I6Li3Na2Tl [C2/m] was studied in r2SCAN+rVV10, where its Tl 6s PDOS per atom integrated over occupied states equals 2.0, its centroid of the occupied Tl 6s PDOS (E_VBM = 0) equals -4.07 eV, its Tl 6p PDOS per atom integrated over occupied states equals 1.1, its I 5p PDOS per atom integrated over occupied states equals 5.6 and its centroid of the occupied I 5p PDOS (E_VBM = 0) equals -1.93 eV. Within r2SCAN+rVV10, MgTi2O5 (023)/AlNbO4 (001) is found to have a work of separation (WoS) of 1.63 J m-2, a minimum atom–atom distance between film and substrate of 1.96 Å and an interface dipole of -0.623 eV. Ag8Ge4Hg3PtS8Te8 [C2] was studied in DFT-r2SCAN, where its average volume per atom equals 26.7 Å3/atom. Within r2SCAN+rVV10, CaF6Sn2 [P-1] is found to have a dNN(Sn–F) of 2.06 Å and a dNN(Ca–F) of 2.29 Å.